Simulation summary

Calculations on RaSr3Pd2O4F4 (space group P4mm) with r²SCAN yield a total moment μ_tot of 0.18 μB per formula unit.
Calculations on Ni6Pt5Ge (space group Immm) with r²SCAN yield a total moment μ_tot of 5.86 μB per formula unit.
Calculations on PbBiFeTiO6 (space group Imm2) with r²SCAN+U yield a total moment μ_tot of 0.00 μB per formula unit.
With HSE06, we obtain for RaSrCaFeSe6 (space group F-43m) (remark: another spin order may be lower) a total moment μ_tot of 3.51 μB per formula unit.
With r²SCAN+U, we obtain for Ag3CoF6 (space group P21/c) a total moment μ_tot of 0.00 μB per formula unit.
With B3LYP, we obtain for GdB6 (space group Pm-3m) (remark: in its own antiferromagnetic order) a total moment μ_tot of 0.00 μB per formula unit.
Calculations on HfZrI4 (space group P2/m) with GGA-PBE yield a total moment μ_tot of 0.00 μB per formula unit.
Calculations on SmRh2Si2 (space group I4/mmm) with r²SCAN (remark: 4f moments left out) yield a total moment μ_tot of 0.00 μB per formula unit.
With r²SCAN, we obtain for LiSr2NH2 (space group Pnma) a total moment μ_tot of 0.00 μB per formula unit.
Calculations on SrMnPdAs2 (space group P4/mmm) with r²SCAN yield a total moment μ_tot of 0.00 μB per formula unit.
With r²SCAN, we obtain for W2Sb (space group I4/mmm) a total moment μ_tot of 0.00 μB per formula unit.
Calculations on V3Cr2OsSi2 (space group C2) with r²SCAN yield a total moment μ_tot of 0.6 μB per formula unit.